Calculated properties

formula & symmetry & functional & result \\
\hline
orthorhombic cerium nickel germanide CeNi4Ge & No. 65 & MACE-MPA-0 (machine-learned potential) & volume of the unit cell 171.1 Å³; number of formula units Z 2 \\
trigonal arsenic & No. 164 & r2SCAN+D4 & volume of the conventional unit cell 50.68 Å³; number of atoms in the cell 2 \\
cubic beryllium molybdenum oxide BeMo2O4 & No. 227 & r2SCAN+U & unit-cell volume 604.8 Å³; number of formula units Z 8 \\
trigonal calcium tin antimonide CaSn2Sb2 & No. 164 & r²SCAN & cell volume 160.8 Å³; number of atoms in the cell 5; volume per atom 32.16 Å³ \\
tetragonal AgAu2InBi2 intermetallic & No. 115 & PBEsol & conventional cell volume (6 atoms) 148.1 Å³; volume per atom 24.68 Å³ \\
SrSn3Sb4 & Pnma & r2SCAN+rVV10 & unit cell volume 1028 Å³; number of formula units Z 4 \\
triclinic gadolinium ruthenium oxide GdRuO4 & No. 2 & r²SCAN & unit cell volume (Z = 4) 294.2 Å³ \\
monoclinic iron cobalt platinum boride FeCo2PtB4 & No. 6 & PET-OMat-S (machine-learned potential) & conventional cell volume 68.51 Å³; number of atoms in the cell 8; volume per atom 8.563 Å³ \\
B20 CoSi & P213 & PET-OMAD-S+D3(BJ) (machine-learned potential) & conventional cell volume (Z = 4) 81.78 Å³; volume per atom 10.22 Å³ \\
monoclinic Pt2AuCu2Pd3 intermetallic & No. 12 & PBEsol & unit cell volume 228.4 Å³; number of formula units Z 2 \\
tetragonal Ga4Sn2TeS & No. 82 & r²SCAN & unit cell volume (16 atoms) 438.4 Å³; volume per atom 27.40 Å³ \\
Mg3STe2 & P3m1 & PET-OMAD-S (machine-learned potential) & unit cell volume (12 atoms) 352.5 Å³ \\
monoclinic CuAgCdSiTe4 & No. 5 & HSE06 & unit-cell volume (16 atoms) 477.8 Å³ \\
WMoSi4 & Cmmm & PBE & unit cell volume 163.5 Å³; number of formula units Z 2 \\
tetragonal barium strontium bismuth oxide Ba4Sr2Bi2O11 & No. 87 & r²SCAN & volume of the conventional unit cell 674.1 Å³; number of atoms in the cell 38 \\
monoclinic Pt2Ru2GeSi3 & No. 6 & SevenNet-0 (machine-learned potential) & cell volume 118.6 Å³; number of atoms in the cell 8; volume per atom 14.83 Å³ \\
Sr3Cu4O8 & Ibam & r2SCAN+U & volume of the conventional unit cell (60 atoms) 822.0 Å³; volume per atom 13.70 Å³ \\
trigonal Ca2Zn2O2SeTe & No. 156 & PET-OMat-S (machine-learned potential) & unit cell volume 165.0 Å³; number of formula units Z 1; volume per atom 20.63 Å³ \\
LaY3O6 & R3 & SevenNet-0 (machine-learned potential) & unit-cell volume (hexagonal axes) 468.0 Å³; number of atoms in the cell 30 \\
cubic cesium sodium gallium fluoride Cs2NaGaF6 & No. 225 & PBEsol & unit cell volume 649.2 Å³; number of atoms in the cell 40 \\
tetragonal HfRhIr2 intermetallic & No. 123 & r²SCAN & cell volume V 60.84 Å³; number of formula units Z 1 \\
trigonal La6Cu2SiGeSe14 & No. 143 & PET-MAD-S 1.6 (machine-learned potential) & unit cell volume 619.0 Å³; number of formula units Z 1 \\
Co14AgRh & Cm & PBEsol & cell volume (Z = 2) 353.1 Å³ \\
anti-K2NiF4-type Sr4Sb2O & - & PBEsol & cell volume V 417.3 Å³; number of atoms in the cell 14 \\
rhombohedral antimony & - & r²SCAN & cell volume (hexagonal axes) 189.0 Å³; number of atoms in the cell 6 \\
tetragonal LuPb2 intermetallic & No. 139 & r2SCAN+rVV10+SOC & volume of the unit cell (6 atoms) 163.1 Å³ \\
monoclinic Ga3AsP2O12 & No. 5 & MACE-MPA-0+D3(BJ) (machine-learned potential) & unit cell volume 481.3 Å³; number of atoms in the cell 36 \\
orthorhombic TaMoCoPt intermetallic & No. 47 & SCAN+rVV10 & cell volume V (Z = 1) 56.53 Å³; volume per atom 14.13 Å³ \\
AuPbBi & F-43m & PBEsol & volume of the unit cell (12 atoms) 333.8 Å³ \\
orthorhombic IrSbTe & No. 29 & PBEsol & unit cell volume 262.6 Å³; number of formula units Z 4 \\
FeSi-type osmium monosilicide & - & r2SCAN+rVV10 & unit cell volume 106.9 Å³; number of formula units Z 4 \\
Al5P4As & Imm2 & GFN1-xTB (tight binding) & unit cell volume (20 atoms) 429.1 Å³; volume per atom 21.45 Å³ \\